When Li2TiCl6 (C2/m) is calculated with vdW-DF-cx, the magnetic moment is 0.00 μB/formula unit.
We ran DFT (r2SCAN) on NiCo2 (P-3m1) and found that its magnetic moment is 4.23 μB/formula unit.
We ran DFT (r2SCAN) on Ga3ZnCa2 (Cm) and found that its magnetic moment is 0.00 μB/formula unit.
We ran DFT-LDA on Fe4Hf3Ge4 (Immm) (remark: the magnetic order is undecided) and found that its magnetic moment is 0.00 μB/formula unit.
We ran DFT (r2SCAN) on K2SbBr6 (P21/c) and found that its magnetic moment is 0.00 μB/formula unit.
We ran r2SCAN+rVV10 on Ra3AsBr3 (Pm-3m) and found that its magnetic moment is 0.00 μB/formula unit.
We ran DFT (r2SCAN) on AlWZr (R-3m) and found that its magnetic moment is 0.27 μB/formula unit.
When Bi2Pt3Se6 (P3m1) is calculated with DFT (r2SCAN), the magnetic moment is 0.00 μB/formula unit.
We ran r2SCAN+U on MnSO4 (F-43m) and found that its magnetic moment is 0.00 μB/formula unit.
We ran r2SCAN+D4 on Mo7S13 (Pmn21) and found that its magnetic moment is 0.00 μB/formula unit.
We ran DFT (r2SCAN) on ZrPtGe (Pnma) and found that its magnetic moment is 0.00 μB/formula unit.
We ran r2SCAN+rVV10 on AlBiSe2 (C2/c) and found that its magnetic moment is 0.00 μB/formula unit.
When Mn2Ni2O7 (Fd-3m) is calculated with PBE+U (remark: another spin order may be lower), the magnetic moment is 8.00 μB/formula unit.
When AgNO3 (R3c) is calculated with rev-vdW-DF2, the magnetic moment is 0.00 μB/formula unit.
When L10 FeNi (P4/mmm) is calculated with WC, the magnetic moment is 3.26 μB/formula unit.
We ran DFT (r2SCAN) on BiTlF4 (R-3m) and found that its magnetic moment is 0.00 μB/formula unit.
We ran DFT (PBEsol) on TiZr2NbO8 (C2/m) (remark: another spin order may be lower) and found that its magnetic moment is 0.68 μB/formula unit.
We ran DFT (r2SCAN) on InPF6 (R-3m) and found that its magnetic moment is 0.00 μB/formula unit.
When ZnFe3 (I4/mmm) is calculated with DFT (r2SCAN) (remark: doubtful: it relaxed to a cell whose proportions differ from the given one's by over 8%; another spin order may be lower), the magnetic moment is 7.96 μB/formula unit.
We ran r2SCAN+U on ScCr3O9 (Cc) and found that its magnetic moment is 0.00 μB/formula unit.
We ran DFT (PBE) on ZnK2Te2 (Ibam) and found that its magnetic moment is 0.00 μB/formula unit.
When BeIr4Fe3 (P-3m1) is calculated with DFT (r2SCAN) (remark: the magnetic order is undecided), the magnetic moment is 0.00 μB/formula unit.
We ran DFT (PBE) on Sn2NiCo2S2 (C2/m) (remark: another spin order may be lower) and found that its magnetic moment is 0.73 μB/formula unit.
We ran PBE+U on NaPVO4 (C2/c) and found that its magnetic moment is 0.00 μB/formula unit.